DFT results

MACE-MPA-0 (machine-learned potential) predicts that CaFe2Si2N [I4/mmm] has a unit cell volume (12 atoms) of 160.2 Å³.
r²SCAN+rVV10 gives BaAsS2 [P2_1/c] a unit cell volume of 442.2 Å³ and a number of atoms in the cell of 16.
PBE+D3(BJ) gives ZrCl4 [P2/c] a unit cell volume (10 atoms) of 272.4 Å³.
r2SCAN predicts that IrCu3Al3 [R3m] has a unit cell volume (hexagonal axes) of 281.8 Å³ and a number of atoms in the cell of 21.